According to DFT-r2SCAN, a (0001)-oriented Sc₁₆O₁₅ surface (R3̄m) (3 O termination above 4 Sc) has a work function of 4.0 eV.
According to DFT-r2SCAN, Sr₂Au₃Zn₂ (Cmcm) has a plasma frequency of 3.84 eV, a rms Fermi velocity of 5.86 ×10⁵ m/s, a resistivity times mean free path of 20.7 ×10⁻¹⁶ Ω m², a lowest plasma frequency of 3.78 eV, a highest plasma frequency of 3.93 eV and a resistivity times mean free path along best axis of 19.7 ×10⁻¹⁶ Ω m².
At the rVV10 level, C₅H₇N₃O₃ (P2₁/c) shows a calculated smallest direct gap of 2.028 eV.
At the DFT-r2SCAN level, Rb₂SrThO₄ (P2/m) shows an energy above hull of 0.0 meV/atom, a cohesive energy of 5.38 eV/atom, a density of 5.90 g/cm³ and a formation energy with spin-orbit coupling of -2.807 eV/atom.
At the DFT-r2SCAN level, Pd2Pt2Cu5 (P-1) shows a resistivity times mean free path along worst axis of 17.5 ×10⁻¹⁶ Ω m².
At the DFT-r2SCAN level, Ti₃PdAu (I4mm) shows a net magnetic moment of 0.0 μB/atom.
At the DFT-r2SCAN level, Y10Si3Sb3 (P-62m) shows a formation energy of -0.9 eV/atom.
According to DFT-HSE06, CdZnSi2P4 (I-4) has a calculated band gap of 2.1 eV.